formula	symmetry	method	remark	result
Mn3BiI3	#6	GGA-PBEsol	not the ground state	unit cell volume (Z = 1) 242.4 Å³; volume per atom 34.63 Å³
AgIrS2	#164	PET-OMAD-S (machine-learned potential)	-	unit cell volume 67.57 Å³; number of atoms in the cell 4